DFT results

Q: What does r²SCAN+D3(BJ) give for a neutral Ta vacancy (VTa) in TaPd₅Zn₄ (space group P4/mmm, No. 123) (vs. pure elements, 40 atoms/cell)?
A: The defect formation energy is 2.1 eV.

Task: estimate the HSE06 + spin-orbit coupling result for positive charge carriers (holes) in SrMgSn (space group Pnma, No. 62).
Answer: thermopower S with 1e+18 carriers/cm³ at 900 K -48 uV/K, thermopower S with 1e+19 carriers/cm³ at 900 K -38 uV/K, thermopower S with 1e+20 carriers/cm³ at 900 K 50 uV/K and thermopower S with 1e+21 carriers/cm³ at 900 K 62 uV/K